Calculated properties

## MnNi (C2/m)
r²SCAN+rVV10 results
unit-cell volume: 95.28 Å³
number of formula units Z: 4